Pd6SnAs in P4/mmm | r²SCAN | DOS(EF) (with SOC) 0.47 per eV per atom
ordered MgTe0.75Se0.25 in P-4m2, mobile holes (h⁺) | HSE06 with spin–orbit coupling | (PF/τ)_max (300 K) 6.7 ×10¹⁰ W/(m K² s) | (PF/τ)_max (600 K) 21 ×10¹⁰ W/(m K² s) | (PF/τ)_max (900 K) 38 ×10¹⁰ W/(m K² s)
Sc3IrGa2Al3 in P-62m | r²SCAN | PDOS(EF) of scandium 3d orbitals per eV per atom of Sc 0.43 | PDOS(EF) of iridium 5d orbitals per eV per atom of Ir 0.23 | PDOS(EF) of gallium 4s orbitals per eV per atom of Ga 0.007 | PDOS(EF) of gallium 4p orbitals per eV per atom of Ga 0.24 | PDOS(EF) of aluminum 3p orbitals per eV per atom of Al 0.22
Hg2MgSe2Te in Immm | r²SCAN | density ρ 8.029 g/cm³ | ⟨dNN⟩ 2.833 Å | lattice parameter along the a axis 4.019 Å | unit-cell edge length b 5.981 Å | cell length c 12.23 Å | avg. NN distance at the Hg site (6 neighbors) 2.938 Å
ordered Mg0.9375Zn0.0625O in P4/mmm, mobile holes (h⁺) | r2SCAN with spin–orbit coupling | thermopower at 600 K for a doping level of 1e+18 cm⁻³ 731 uV/K | thermopower at 600 K for a doping level of 1e+19 cm⁻³ 532 uV/K | thermopower at 600 K for a doping level of 1e+20 cm⁻³ 336 uV/K | thermopower at 600 K for a doping level of 1e+21 cm⁻³ 155 uV/K
Ba2SeH2 in I4/mmm, under biaxial strain of -0.5% in the (100) plane | r²SCAN | energy difference ΔE with respect to the unstrained lattice 0.324 meV/atom | mean in-plane stress σ∥ (positive = tensile) -0.428 GPa
Lu2NiMnO6 in P21/c | r2SCAN+U shifted to the HSE06 gap | static index of refraction (electronic only) 2.31 | ε∞ 5.32 | n at 589 nm 2.43 | optical birefringence (λ → ∞) 0.050 | birefringence value (Δn) at λ = 589 nm 0.062 | Abbe's number 13
PbB4O7 in Pmn21, carbon replacing oxygen (C(O)), 4b site (0.22, 0.87, 0.32) | r2SCAN with HSE06 band edges (remark: further charges may be stable) | zero-phonon line for hole capture in charge state -2 3.60 eV | structural relaxation energy after a defect of charge -2 captures a hole 1.24 eV | mean phonon energy Eph for capture of a hole by the -2 charge state 89 meV | emission peak energy for radiative hole capture in charge state -2 2.37 eV | emission bandwidth at 300 K for hole capture by a center of charge -2 0.81 eV
Ni4Ag5 in I4/mmm | EAM (force field) | Voigt–Reuss–Hill shear modulus 37.21 GPa | Hill-averaged Young's modulus 100.9 GPa | second-order elastic constant C11 174.4 GPa | second-order elastic constant C12 70.66 GPa | second-order elastic constant C13 104.3 GPa | second-order elastic constant C33 144.1 GPa
VS in P63/mmc | HSE06 | theoretical minimum direct band gap 2.76 eV
C20H28Br2O4 in P21/c | HSE06+D3(BJ) (remark: doubtful: the cell isn't fully relaxed) | theoretical minimum direct band gap 5.022 eV
Li3Au4Al in I4/mmm | r²SCAN | interband imaginary permittivity ε″ at 0.5 eV 39 | interband imaginary permittivity ε″ at 0.75 eV 33 | interband imaginary permittivity ε″ at 1 eV 29 | interband imaginary permittivity ε″ at 1.25 eV 24 | interband imaginary permittivity ε″ at 1.5 eV 23 | interband imaginary permittivity ε″ at 2 eV 15
Li4Ge9O20 in C2 | r²SCAN | electron effective mass for density of states calculations 0.40 mₑ | CB effective density of states at 300 K 6.3e+18 per cm³ | energy distance from the lowest conduction band to the next 2.32 eV | effective mass (holes) 8.2 mₑ | density-of-states mass md* for holes 8.8 mₑ | effective DOS Nv (T = 300 K) 6.6e+20 per cm³
La2AgZn2 in P4/mbm | r²SCAN | Zn 3d orbital occupancy per atom 9.9 | centroid of the occupied Zn 3d PDOS (EF = 0) -7.27 eV
Cu2ZrBr6 in R-3 | r2SCAN+rVV10 | in-plane electron effective mass m*ab 1.3 mₑ | me* along c 24 mₑ
Nb3ReSe8 in Cm | HSE06 | theoretical band gap energy Eg of the free-standing monolayer 0.66 eV